* monoclinic Mg4NCl5 (space group No. 12): r2SCAN+rVV10 hole effective mass along b 0.41 m_e
* tetragonal magnesium germanium arsenide (space group No. 122): DFT-r2SCAN electric field gradient (EFG) Vzz at magnesium nuclei 0.90 ×10²¹ V/m², η of the EFG at Mg 0.00, magnitude of CQ(Mg) 4.31 MHz, maximum magnesium nuclear quadrupole resonance (NQR) frequency 1.29 MHz, electric field gradient (EFG) Vzz at germanium nuclei 0.62 ×10²¹ V/m², η of the EFG at Ge 0.00
* Bi2ZnF12 (space group P-1), (001) surface, ending in F over F and F, from the bulk band edges: DFT-HSE06 surface electron affinity χ 7.9 eV
* triclinic Sn2S3O12 (space group No. 2), N-on-O substitution, 2i site at (0.31, 0.77, 0.03), under the growth conditions most favorable for the defect: r2SCAN+rVV10 with HSE06 band edges formation energy (charge +1, Fermi level at VBM) 2.84 eV, formation energy (charge 0, Fermi level at VBM) 3.46 eV, formation energy (charge -1, Fermi level at VBM) 4.79 eV
* rhombohedral Al2Ga2NP3 (space group No. 160), neutral antisite Al on the P sublattice (next to 3 Al and 1 Ga), 32-atom host supercell, chemical potentials taken from the elemental phases: DFT-r2SCAN energy of formation 4.0 eV
* tetragonal In2AlMg (space group No. 119): DFT-PBEsol frequency of the lowest Γ-point optical mode (negative values denote imaginary frequencies) 82.96 1/cm
* hexagonal CuHo3SiS7 (11-20) (space group No. 173), top layer Ho, then HoS: DFT-r2SCAN outward relaxation of surface Ho atoms relative to the slab center -0.37 Å
* vertical WSe2/BiTeI heterostructure of monolayers: r2SCAN+rVV10 (remark: unreliable, as it has next to no gap) interlayer binding energy 13.36 meV/Å², van der Waals gap 3.627 Å